Calculated properties

Calculations on rhombohedral CuSbTeSe (R3m) (temperature: 300, bands: hse06, doping: 20) with Boltzmann transport with scattering in proportion to the density of states (r2SCAN's bands fitted to HSE06's, with spin-orbit coupling) yield an n-type Seebeck coefficient S (n = 10²⁰ cm⁻³, T = 300 K, scattering rate ∝ DOS) of 12 uV/K and a Seebeck coefficient α at 300 K for 10²⁰ cm⁻³ hole doping with relaxation time τ ∝ 1/DOS of -43 uV/K.